We ran r2SCAN+rVV10 on C15H15BrN4 (space group P21/m, monoclinic) and found that its density of states effective mass for electrons is 7.6 m0, its electron effective density of states (Nc) at 300 K is 5.2e+20 cm^-3, its splitting between the lowest and second-lowest conduction bands is 0.00 eV, its hole effective mass mp* is 8.2 m0, its effective hole mass for density of states calculations is 9.5 m0 and its 300 K effective density of valence-band states NV is 7.3e+20 cm^-3.
We ran DFT (r2SCAN) on ZrAs8O18 (space group C2/c, monoclinic) and found that its density of states effective mass for electrons is 3.6 m0, its electron effective density of states (Nc) at 300 K is 1.7e+20 cm^-3, its splitting between the lowest and second-lowest conduction bands is 0.00 eV, its hole effective mass mp* is 2.4 m0, its effective hole mass for density of states calculations is 2.3 m0 and its 300 K effective density of valence-band states NV is 8.8e+19 cm^-3.
When orthorhombic silicon diselenide is calculated with r2SCAN+rVV10, the density of states effective mass for electrons is 0.75 m0, the electron effective density of states (Nc) at 300 K is 1.6e+19 cm^-3, the splitting between the lowest and second-lowest conduction bands is 1.47 eV, the hole effective mass mp* is 1.5 m0, the effective hole mass for density of states calculations is 2.4 m0 and the 300 K effective density of valence-band states NV is 9.4e+19 cm^-3.
When C16H17NO4SZn (space group P21, monoclinic) is calculated with r2SCAN+rVV10, the density of states effective mass for electrons is 11 m0, the electron effective density of states (Nc) at 300 K is 8.7e+20 cm^-3, the splitting between the lowest and second-lowest conduction bands is 0.00 eV, the hole effective mass mp* is 18 m0, the effective hole mass for density of states calculations is 9.3 m0 and the 300 K effective density of valence-band states NV is 7.1e+20 cm^-3.